{"compound": "Ir3PtCo2", "space_group": "P3m1", "method": "TASK", "net spin moment [μB/atom]": 0.7}
{"compound": "HfZr₂N", "space_group": "Cmc2₁, no. 36", "method": "r2SCAN", "r2SCAN electron-phonon resistivity at 300 K in the lowest-resistivity direction [micro-ohm cm]": 38.78, "resistivity anisotropy ρ_max/ρ_min (r2SCAN)": 3.53, "Ziman resistivity ρ_e-ph at T = 77 K (r²SCAN) [micro-ohm cm]": 8.19, "temperature coefficient of the phonon-limited resistivity at 300 K in r2SCAN [% per K]": 0.386, "Drude momentum relaxation time at T = 300 K calculated with r²SCAN [fs]": 12.2, "ħω_p (r²SCAN) [eV]": 2.54}
{"compound": "BaNbRuAs₂", "space_group": "I-4m2, no. 119", "method": "r2SCAN", "wavelength of the dip in R(λ) [nm]": 560, "R at the reflectance dip [%]": 37}
{"compound": "C₄H₃N₂O₃PZn", "space_group": "P2₁/c, no. 14", "method": "r²SCAN+rVV10", "bulk modulus K [GPa]": 30}
{"compound": "Tl₄TeBrF", "space_group": "P2₁/m, no. 11", "method": "r²SCAN+rVV10", "formation energy per atom [eV per atom]": -0.9}
{"compound": "HfTi₂GeO₈", "space_group": "C2, no. 5", "method": "r2SCAN", "formation energy per atom [eV per atom]": -3.0}
{"compound": "Ag₂HgGeS₃Te", "space_group": "Cm, no. 8", "system": "(010) facet, 8.0 Å film", "method": "mBEEF", "remark": "doubtful: it includes the strain energy of another functional's geometry", "E_surf [J m-2]": 0.1}
{"compound": "LaCu2Au", "space_group": "Cmcm", "method": "optB86b-vdW", "electronic DOS in a window of about ±0.4 eV centered on the Fermi energy [states/eV per atom]": 0.544}
{"compound": "Na5CuN2", "space_group": "I4/mmm", "system": "+0.5% uniaxial strain along [001]", "method": "r2SCAN", "a [Å]": 6.705, "length of lattice vector c [Å]": 8.206, "volumetric mass density [g/cc]": 1.859, "mean nearest-neighbour distance [Å]": 2.165, "minimum first-shell coordination distance d_min of Na [Å]": 2.254, "longest Na–neighbour distance in the first coordination sphere [Å]": 2.379}
{"compound": "SrCaYBiO₆", "space_group": "P-1, no. 2", "system": "electrons as charge carriers", "method": "HSE06+SOC", "absolute Seebeck coefficient S(T = 900 K) at doping level N = 1e+18 cm⁻³ [μV/K]": -678, "absolute Seebeck coefficient S(T = 900 K) at doping level N = 1e+19 cm⁻³ [μV/K]": -480, "absolute Seebeck coefficient S(T = 900 K) at doping level N = 1e+20 cm⁻³ [μV/K]": -290, "absolute Seebeck coefficient S(T = 900 K) at doping level N = 1e+21 cm⁻³ [μV/K]": -130}
{"compound": "Ga2SnTe", "space_group": "I-42d", "method": "r²SCAN and r²SCAN+rVV10", "ion-clamped dielectric constant": 16.2, "ε_0 − ε_∞": 2.47, "RI": 4.03, "birefringence magnitude": 0.094, "reflectance in the transparent region below the gap": 0.363, "electronic polarizability [Å³ per formula unit]": 23.5}
{"compound": "ZrFeCoSi₂", "space_group": "I-4m2, no. 119", "method": "r2SCAN", "3p-projected electron count per Si site in the occupied bands": 3.0, "normalized first moment of the occupied Si 3p projected density of states about E_F [eV]": -3.98}
{"compound": "C₁₆H₂₀N₂O₆", "space_group": "P-1, no. 2", "method": "r²SCAN+rVV10 shifted to the HSE06 gap", "refractive index extrapolated to infinite wavelength": 1.72, "ion-clamped dielectric constant": 2.97, "index of refraction n for 589 nm light": 1.77, "zero-frequency electronic birefringence Δn(0)": 0.386, "optical birefringence at 589 nm": 0.451, "Abbe number": 21}
{"compound": "Ca₃AlAs₃", "space_group": "Pnma, no. 62", "system": "at 300 K", "method": "r2SCAN", "median free path ℓ of the phonons that carry heat [nm]": 16, "median heat-carrier speed [km s⁻¹]": 2.3, "median heat-carrier lifetime [ps]": 6.7}
{"compound": "ZnInAlS₄", "space_group": "I-4, no. 82", "method": "r2SCAN", "abs(C_Q) for In [MHz]": 62.2, "In NQR frequency ν_NQR (highest line) [MHz]": 10.4, "principal EFG component V_zz at the Al site [×10²¹ V/m²]": -0.31, "electric field gradient asymmetry η at the aluminum nucleus": 0.00, "abs(C_Q) for Al [MHz]": 1.09, "Al NQR frequency ν_NQR (highest line) [MHz]": 0.327}
{"compound": "arsenopyrite-type RhP₂", "space_group": "P2₁/c, no. 14", "method": "r²SCAN shifted to the HSE06 gap", "refractive index extrapolated to infinite wavelength": 4.22, "ion-clamped dielectric constant": 17.8, "index of refraction n for 589 nm light": 4.90, "zero-frequency electronic birefringence Δn(0)": 0.106, "optical birefringence at 589 nm": 0.466, "direct absorption edge (α = 1 μm⁻¹) [eV]": 1.40}
{"compound": "AlAuB₄", "space_group": "P6/mmm, no. 191", "system": "at 9 GPa", "method": "MS2", "electronic DOS in a window of about ±0.2 eV centered on the Fermi energy [states/eV per atom]": 0.116}
{"compound": "Zn₂OSe", "space_group": "I-42d, no. 122", "method": "r2SCAN", "formation energy per atom [eV per atom]": -1.1}
{"compound": "C₉H₆N₁₂S₄Zn₄", "space_group": "R3m, no. 160", "method": "r2SCAN", "remark": "signs depend on the cell's orientation", "NLO coefficient d33 [pm/V]": 1.90, "NLO coefficient d22 [pm/V]": 1.49, "NLO coefficient d31 [pm/V]": -0.67}
{"compound": "PdAg₄Zn₁₅", "space_group": "P4/mmm, no. 123", "method": "r2SCAN", "average Bader charge of Pd [e]": -0.65, "average Bader charge of Ag [e]": -0.38, "average Bader charge of Zn [e]": 0.14}
{"compound": "YPaOs", "space_group": "Pnma, no. 62", "system": "(101) facet", "method": "r2SCAN", "work function [eV]": 3.3}
{"compound": "cubic SrF₂(110) deposited on ferroelectric orthorhombic ZrO₂(110)", "method": "r²SCAN+rVV10 with HSE06 band edges", "valence band offset of the film with respect to the substrate [eV]": -2.83, "conduction band offset of the film with respect to the substrate [eV]": 0.74}
{"compound": "LiHSeO3", "space_group": "P212121", "method": "r2SCAN", "specific isochoric heat capacity c_v at T = 298 K [J/(g K)]": 0.715}
{"compound": "Ca₅Al₂Sb₆", "space_group": "Pbam, no. 55", "system": "antimony-site tellurium (Te_Sb), site 4h at 0.16 0.09 0.5, in the growth that favours it most", "method": "r²SCAN+rVV10 with HSE06 band edges", "remark": "further charges may be stable", "E_form (E_F at midgap) [eV]": 0.75}